* cesium copper americium sulfide (CsCuAm2S4) (Cmcm, No. 63): r²SCAN+rVV10 density of states at the Fermi level 0.61 per eV per atom